Calculated properties

crystal	system	theory	remark	result
KCl	neutral Cl vacancy, rock-salt, charge 0, unpaired electrons: 1	DFT-HSE06	this method missed its lab check	formation energy (against half a free Cl2 molecule) 4.67 eV
amorphous La2Hf2O7	Pb on Hf's site, mean over sites, Fermi level at the valence band's top, against fcc Pb and hcp Hf	DFT-r2SCAN	the same calculation in HSE06 failed its lab check; a learned potential made the glass	formation energy (charge +1) 8.38 eV; formation energy (charge 0) 8.46 eV; formation energy (charge -1) 10.43 eV; formation energy (charge -2) 11.44 eV